Compound & Space group & Method & Bulk modulus B [GPa] & experiment \\
\hline
corundum-type V2O3 & R-3c & vdW-DF2 & 190 & bulk modulus 173.5 GPa \\
SnRhMgSc & #216 & r2SCAN & 113 & - \\
Sn4Pd3RhSr2 & #115 & r2SCAN & 82 & - \\
pyrochlore Sn2Lu2O7 & - & r2SCAN & 192 & - \\
ZnCoCa2N & #123 & r2SCAN & 70 & - \\
BaCo2GeP & I4mm & PBEsol & 87 & - \\
In3Ru2NiSc3 & #189 & r2SCAN & 117 & - \\
TaSeO5 & #1 & r2SCAN & 38 & - \\
LaZrAl4 & F-43m & r2SCAN & 90 & - \\
Ba3AlN3 & P63/m & r2SCAN & 34 & - \\
Zr6RhBi2 & P-62m & r2SCAN & 115 & - \\
ordered MgIn0.5Al0.5F4 & #12 & r2SCAN & 37 & - \\
Ga4ZnPt3Ca2 & #115 & r2SCAN & 101 & - \\
Al3Cu3Ni3NbTi2 & #44 & MACE-MPA-0 (machine-learned potential) & 158 & - \\
Pa2Mn2Li8O11 & #1 & r2SCAN+U & 73 & - \\
NiMo2Ti3 & #123 & PBEsol & 179 & - \\